Simulation summary

CoNiAgAl3 (space group I4/mmm), I4/mmm order with 80% unlike pairs by PBEsol+SOC (remark: doubtful: it includes the strain energy of another functional's geometry) → energy relative to the I4/mmm ordering with 100% unlike pairs -5.150 meV per atom